First-principles data

formula  symmetry  method  result
SnIr₈La₃  R3m  r2SCAN  unit cell volume (hexagonal axes) 675.0 Å³; number of atoms in the cell 36; volume per atom 18.75 Å³
NbScC₂  R3̄m  PBEsol  volume of the unit cell (hexagonal axes, 12 atoms) 137.8 Å³